DFT results

crystal; symmetry; method; result
Ba2MgS3; No. 174; SevenNet-0 (machine-learned potential); "volume of the unit cell 233.3 Å³; number of atoms in the cell 6"
YRu3B2; No. 191; DFT-PBEsol; volume of the unit cell (6 atoms) 77.13 Å³
Rb2PdH2; No. 139; DFT-PBEsol; "volume of the unit cell 228.1 Å³; number of atoms in the cell 10"
nisbite (nickel diantimonide); -; rev-vdW-DF2; "volume of the unit cell 132.9 Å³; number of formula units Z 2; volume per atom 22.14 Å³"